{"formula": "CdZrF6", "sg": "R-3m", "xc": "DFT (PBEsol)", "cell volume (hexagonal axes, Z = 3) [Å³]": 237.0}